compound & space group & functional & mean bond length between the Y site and its 6 nearest neighbours [Å] \\
\hline
Y2TaNbO8 & P2, #3 & DFT-r2SCAN & 2.327 \\